Simulation summary

We ran r2SCAN on tetragonal RbNa2Np2O7 in I4/mmm and found that its heat of formation is -2.75 eV atom⁻¹.
We ran r2SCAN on orthorhombic K2Cu3US5 in Cmcm and found that its heat of formation is -1.16 eV atom⁻¹.
We ran rev-vdW-DF2 on monoclinic NbPt2Se2STe3 in Cm and found that its heat of formation is -0.40 eV atom⁻¹.
We ran r2SCAN+D4 on rhombohedral HgHfS2 in R-3m and found that its heat of formation is -1.33 eV atom⁻¹.